compound, space group, functional, remark, result
MgZr3Fe8, R3m, r²SCAN, -, "volume of the conventional unit cell (hexagonal axes, Z = 3) 525.2 Å³"
AlAgAu₂, Immm, BEEF-vdW, doubtful: it relaxed to a cell whose proportions differ from the given one's by over 8%, conventional cell volume (8 atoms) 142.0 Å³
KIO3, R3c, r²SCAN, -, unit cell volume (hexagonal axes) 533.1 Å³; number of formula units Z 6; volume per atom 17.77 Å³
hcp Ni, -, LDA, -, unit cell volume 20.06 Å³; number of atoms in the cell 2
Mn3V2O8, Cmce, r2SCAN+U+rVV10, -, cell volume (Z = 4) 611.0 Å³
Ta2TiMoSi4, Pmm2, HSE06, -, unit cell volume 121.5 Å³; number of formula units Z 1; volume per atom 15.18 Å³
Na₄SiGeS₄O₂, Cm, GGA-PBE, -, volume of the conventional unit cell 509.6 Å³; number of formula units Z 2
FeMnCuTe₃, Imm2, r²SCAN, -, unit cell volume (Z = 2) 334.9 Å³
MgHgTe2, Fdd2, r²SCAN, -, unit cell volume 1107 Å³; number of atoms in the cell 32
SrSe₄, C2/c, HISS, -, cell volume (Z = 4) 577.2 Å³
FeVTa₂, P4/mmm, GGA-PBEsol, -, conventional cell volume 57.94 Å³; number of formula units Z 1; volume per atom 14.49 Å³
Pd6Ge2P, P-62m, BEEF-vdW, -, unit cell volume 137.7 Å³; number of formula units Z 1
V₂Zr, I4/mmm, SevenNet-l3i5 (machine-learned potential), -, unit-cell volume 99.44 Å³; number of formula units Z 2
RbAuSeTe2, C2/c, r²SCAN, -, conventional cell volume 715.2 Å³; number of atoms in the cell 20
RbAsF₆, R-3, PBE+D3(BJ), -, unit cell volume (hexagonal axes) 395.5 Å³; number of atoms in the cell 24
GaCd₂Au, R3m, r2SCAN+SOC, -, unit cell volume (hexagonal axes) 259.3 Å³; number of formula units Z 3
CoFe₂Mn, I4/mmm, GGA-PBEsol, doubtful, volume of the conventional unit cell 84.26 Å³; number of formula units Z 2; volume per atom 10.53 Å³
TiBrCl, Cm, rev-vdW-DF2, doubtful: it relaxed to a cell whose proportions differ from the given one's by over 8%, cell volume V (Z = 6) 376.2 Å³
cubic TiBaO₃, -, GGA-PBE, -, cell volume (5 atoms) 65.50 Å³
IrLiS₂, P-3m1, r2SCAN+D3(BJ)-ATM, -, unit cell volume 62.41 Å³; number of formula units Z 1
Al₇NiRh₂Pt₄, C2/m, PET-OMat-S (machine-learned potential), -, cell volume (28 atoms) 394.8 Å³
AuKNaAs, Ama2, HSEsol+SOC, -, volume of the unit cell 411.0 Å³; number of formula units Z 4; volume per atom 25.69 Å³
defect chalcopyrite Ga₂CdTe₄, I-4, CHGNet 0.3.0 (machine-learned potential), -, unit-cell volume 477.8 Å³; number of formula units Z 2
ordered AlP₀.₂As₀.₈, R3m, GGA-PBEsol, -, "cell volume (hexagonal axes, 30 atoms) 672.3 Å³"
ZnSrSb₂, P4/nmm, r2SCAN+rVV10, -, conventional cell volume (Z = 2) 219.5 Å³; volume per atom 27.44 Å³
SnAlNb₆, Pm-3, r²SCAN, -, unit cell volume 143.9 Å³; number of formula units Z 1; volume per atom 17.99 Å³
Pt₆La₂Sb, C2/m, r²SCAN, -, unit cell volume 361.8 Å³; number of formula units Z 2; volume per atom 20.10 Å³
GaIn₃Co₂Y₄, Cm, GGA-PBEsol, -, unit cell volume 436.3 Å³; number of atoms in the cell 20
hexagonal close-packed Pd, -, rSCAN, -, volume of the conventional unit cell (2 atoms) 30.00 Å³
ZrSi₂N₄, Pm, PET-MAD-S 1.6 (machine-learned potential), -, volume of the unit cell (Z = 2) 170.3 Å³; volume per atom 12.16 Å³
PH₅F₂, Cmme, r2SCAN+D4, -, volume of the unit cell 312.0 Å³; number of formula units Z 4
HfSrP₂, R-3m, r²SCAN, -, "unit cell volume (hexagonal axes, Z = 3) 272.8 Å³"